compound & space group & system & theory & remark & result \\
\hline
Rb2BaPb2UO9 & P-3c1 & temperature: 900, bands: hse06, carriers: electrons, doping: 19 & AMSET without the carriers' screening of phonons (r2SCAN's bands fitted to HSE06's, with spin-orbit coupling) & - & electron mobility at 900 K (AMSET) 6 cm2/V·s; μ_e (AMSET, 900 K, second-best axis) 8 cm2/V·s; polar optical phonon (POP) fraction of intrinsic electron scattering at 900 K 95 %; intrinsic electron–polar-phonon scattering rate at 900 K 425.3 per ps; electron drift mobility μ computed using AMSET at a carrier density of 10¹⁹ cm⁻³ and 900 K 5 cm2/V·s; electrical conductivity at an electron concentration of 10¹⁹ cm⁻³ and 900 K (AMSET) 9 S/cm \\
Ta4Pt & I4/m & Ni substituting for Pt, 1 in 5 & r2SCAN+rVV10 & - & near-Fermi-level density of states (DOS, window half-width ≈ 0.4 eV) 0.753 states/eV per atom \\
orthorhombic Sn4NiCa & Cmcm & - & DFT-r2SCAN & - & CIELAB lightness L* 84; CIELAB a* 0.00; CIELAB b* 1; CIE 1976 a,b chroma 1 \\
tetragonal TaFeSr2O6 & P4/mmm & +3% biaxial strain in the (001) plane & N12-SX & - & magnetic moment per atom 0.50 μB per atom \\
tetragonal WLi2S4 & I-42m & - & vdW-DF-cx & - & magnetic moment per atom 0.00 μB per atom \\
monoclinic P2OS2 & C2/m & - & HSE06+D3 & doubtful & reciprocal of the direction-averaged inverse hole effective mass 1.065 m0 \\
monoclinic Fe2CoSe4 & C2/m & - & DFT-r2SCAN & - & K_0 30 GPa \\
Sr(OH)2 & Pnma & holes & r2SCAN+SOC & - & thermoelectric power (TEP) at 900 K with doping of 1e+18 per cubic centimetre 844 uV/K; thermoelectric power (TEP) at 900 K with doping of 1e+19 per cubic centimetre 646 uV/K; thermoelectric power (TEP) at 900 K with doping of 1e+20 per cubic centimetre 448 uV/K; thermoelectric power (TEP) at 900 K with doping of 1e+21 per cubic centimetre 253 uV/K \\
trigonal Al2Pd2ZrMg & P-3m1 & - & DFT-r2SCAN & - & cell volume per atom 16.9 A^3/atom \\
tetragonal Bi2SmO4Cl & P4/mmm & - & DFT-r2SCAN & - & m_n* parallel to the (001) plane 0.25 m0; c-axis electron effective mass 0.49 m0 \\
monoclinic SnY6P2Se3 & C2/m & - & DFT-r2SCAN & - & shortest Y–P bond length 2.78 Å; shortest Y–Se bond length 2.89 Å; shortest Y–Sn bond length 2.95 Å \\
monoclinic Zr3Se4 (110) & C2/m & 10.4 Å film & DFT-PBEsol & - & work function 4.30 eV \\
Fe2Sb3Se & Pm & - & DFT-r2SCAN & - & magnetic moment per atom 0.01 μB per atom \\
tetragonal Mg4BaGe2Si & P4/mmm & - & DFT-HSE06 & - & lowest optical-branch frequency at the BZ center (negative for an imaginary mode) 77.04 cm-1 \\
monoclinic VKBrCl6 & C2 & - & r2SCAN+rVV10 & - & magnetic moment per atom 0.11 μB per atom \\
orthorhombic Fe2LaB6 & Immm & - & DFT-r2SCAN & - & ρλ along the worst axis 32.9 ×10⁻¹⁶ Ω m² \\